- AuCs2H5 (I4mm, No. 107): PET-OMAD-S (machine-learned potential) unit cell volume 353.3 Å³, number of formula units Z 2, volume per atom 22.08 Å³
- ZnPdIrRuNiY (Cm, No. 8): DFT-r2SCAN unit cell volume (156 atoms) 2388 Å³, volume per atom 15.31 Å³
- TiHfMg2N4 (P2/m, No. 10): DFT-PBEsol unit cell volume 83.50 Å³, number of formula units Z 1
- AlPt2Y (Fm-3m, No. 225): DFT-r2SCAN unit cell volume 286.2 Å³, number of atoms in the cell 16
- SiO2 (Fd-3m, No. 227): MACE-MPA-0 (machine-learned potential) unit cell volume 415.0 Å³, number of formula units Z 8
- NiPd (R-3m): EAM (force field) unit cell volume (hexagonal axes) 79.22 Å³, number of formula units Z 3, volume per atom 13.20 Å³
- LaPdAl3 (I4mm): rev-vdW-DF2 unit cell volume (Z = 2) 203.6 Å³, volume per atom 20.36 Å³
- Ti3Mg13O14 (Pm-3m, No. 221): DFT-r2SCAN unit cell volume (60 atoms) 601.8 Å³, volume per atom 10.03 Å³
- InNi4Dy (F-43m, No. 216): DFT-PBE unit cell volume (Z = 4) 351.1 Å³, volume per atom 14.63 Å³
- B4As3P (Cm, No. 8): DFT-PBEsol unit cell volume 209.2 Å³, number of formula units Z 2, volume per atom 13.08 Å³
- Ti4VSi3 (I4/mcm): DFT-r2SCAN unit cell volume (Z = 4) 469.1 Å³
- 2H delafossite GaCuO2: DFT-PBE unit cell volume (8 atoms) 92.66 Å³
- Mo (R-3m, No. 166): DFT-PBE unit cell volume (hexagonal axes, 3 atoms) 47.43 Å³, volume per atom 15.81 Å³
- GdMg2N2 (P-3m1): DFT-r2SCAN unit cell volume 66.75 Å³, number of formula units Z 1, volume per atom 13.35 Å³
- In2Sc2La2O (I4/mmm, No. 139): DFT-HSE06 unit cell volume (Z = 2) 348.6 Å³, volume per atom 24.90 Å³
- ZnO (P63mc, No. 186): r2SCAN+D4 unit cell volume (20 atoms) 234.1 Å³, volume per atom 11.70 Å³
- AlIn2GaAs4 (P-42m): DFT-PBE unit cell volume 211.7 Å³, number of formula units Z 1
- In3Ga2P4As (R3m): DFT (LDA) unit cell volume (hexagonal axes) 706.3 Å³, number of formula units Z 3, volume per atom 23.54 Å³
- ZrTiSe3Te (P21/m, No. 11): PBE+D3(BJ) unit cell volume 283.3 Å³, number of formula units Z 2
- Sn2Hf4SiGeO16 (P-4m2, No. 115): DFT-PBEsol unit cell volume (24 atoms) 290.5 Å³
- GeSi2C2Sn (P3m1, No. 156): DFT (LDA) unit cell volume 90.22 Å³, number of atoms in the cell 6, volume per atom 15.04 Å³
- AgTi3N (P63/mmc, No. 194): DFT-r2SCAN unit cell volume 142.2 Å³, number of atoms in the cell 10
- ReHfSi (P-62m, No. 189): PET-OMat-S (machine-learned potential) unit cell volume 143.0 Å³, number of atoms in the cell 9, volume per atom 15.89 Å³
- Al9Ni2Ca (I41/amd, No. 141): DFT-r2SCAN unit cell volume (Z = 4) 766.6 Å³, volume per atom 15.97 Å³